GaGeTe on InSe by HSE06 with r2SCAN's spin-orbit shift -> theoretical bandgap of InSe 2.388 eV, theoretical bandgap of GaGeTe 1.585 eV
BiI3 on PtSeTe by HSE06 with r2SCAN's spin-orbit shift -> theoretical bandgap of PtSeTe 1.131 eV, theoretical bandgap of BiI3 2.164 eV